Computed values

## CaRhGa [P4/nmm, tetragonal]
r2SCAN meta-GGA results
density of electronic states at ε<sub>F</sub>: 0.25 per eV per atom

## NbSe<sub>2</sub> [P6<sub>3</sub>mc, hexagonal]
r2SCAN+rVV10 results
density of electronic states at ε<sub>F</sub>: 0.34 per eV per atom

## Ti<sub>6</sub>MoRh<sub>5</sub> [Cmmm, orthorhombic]
r2SCAN meta-GGA results
density of electronic states at ε<sub>F</sub>: 0.90 per eV per atom

## LiPd<sub>3</sub>Ga [Cmcm, orthorhombic]
r2SCAN meta-GGA results
density of electronic states at ε<sub>F</sub>: 0.25 per eV per atom

## Rb<sub>2</sub>NpIr<sub>3</sub>O<sub>12</sub> [R-3m, rhombohedral]
r2SCAN meta-GGA results
density of electronic states at ε<sub>F</sub>: 0.26 per eV per atom

## Sc<sub>4</sub>Ni<sub>2</sub>RhCu [R-3m, rhombohedral]
r2SCAN meta-GGA results
density of electronic states at ε<sub>F</sub>: 0.57 per eV per atom

## V<sub>2</sub>Mo<sub>6</sub>Cr [P-3m1, trigonal]
r2SCAN meta-GGA results
density of electronic states at ε<sub>F</sub>: 0.53 per eV per atom

## NbWFe4 [P-3m1]
r2SCAN meta-GGA results
density of electronic states at ε<sub>F</sub>: 0.80 per eV per atom

## Ti<sub>2</sub>Cu<sub>3</sub>Si [P6<sub>3</sub>/mmc, hexagonal]
r2SCAN meta-GGA results
density of electronic states at ε<sub>F</sub>: 0.42 per eV per atom

## NbCrPt<sub>2</sub> [P4/mmm, tetragonal]
r2SCAN meta-GGA results
density of electronic states at ε<sub>F</sub>: 0.85 per eV per atom

## La<sub>5</sub>Ru<sub>2</sub>Ag<sub>2</sub> [Cmce, orthorhombic]
r2SCAN meta-GGA results
density of electronic states at ε<sub>F</sub>: 0.57 per eV per atom

## BaLaSe2 [R-3m]
r2SCAN+rVV10 results
density of electronic states at ε<sub>F</sub>: 0.44 per eV per atom

## YSc<sub>2</sub>MgO [P4/mmm, tetragonal]
r2SCAN meta-GGA results
density of electronic states at ε<sub>F</sub>: 0.55 per eV per atom

## ordered Ni<sub>3</sub>Ga<sub>0.5</sub>Al<sub>0.5</sub> [P4/mmm, tetragonal]
r2SCAN meta-GGA results
density of electronic states at ε<sub>F</sub>: 0.51 per eV per atom

## Ag<sub>3</sub>InBr<sub>8</sub> [C2/m, monoclinic]
r2SCAN+rVV10 results
density of electronic states at ε<sub>F</sub>: 0.58 per eV per atom

## ThRuAl [Pnma, orthorhombic]
r2SCAN meta-GGA results
density of electronic states at ε<sub>F</sub>: 0.49 per eV per atom

## Y<sub>2</sub>Mo<sub>4</sub>Ga<sub>3</sub>C<sub>3</sub> [C2/c, monoclinic]
r2SCAN meta-GGA results
density of electronic states at ε<sub>F</sub>: 0.42 per eV per atom

## Pd2AlSn [P4/mmm]
r2SCAN meta-GGA results
density of electronic states at ε<sub>F</sub>: 0.25 per eV per atom

## Sc<sub>3</sub>HfAs<sub>4</sub> [Cmmm, orthorhombic]
r2SCAN meta-GGA results
density of electronic states at ε<sub>F</sub>: 0.22 per eV per atom

## Pd<sub>4</sub>Cu [I4/mmm, tetragonal]
r2SCAN meta-GGA results
density of electronic states at ε<sub>F</sub>: 1.29 per eV per atom

## Ni<sub>7</sub>SnAs<sub>2</sub> [I4/mmm, tetragonal]
r2SCAN meta-GGA results
density of electronic states at ε<sub>F</sub>: 0.53 per eV per atom

## Mg<sub>2</sub>RuIrP<sub>2</sub> [Ibam, orthorhombic]
r2SCAN meta-GGA results
density of electronic states at ε<sub>F</sub>: 0.34 per eV per atom

## NpCo<sub>2</sub>B<sub>6</sub> [Immm, orthorhombic]
r2SCAN meta-GGA results
density of electronic states at ε<sub>F</sub>: 0.23 per eV per atom

## Y<sub>6</sub>PdSe<sub>3</sub>S<sub>2</sub> [C2/m, monoclinic]
r2SCAN meta-GGA results
density of electronic states at ε<sub>F</sub>: 0.41 per eV per atom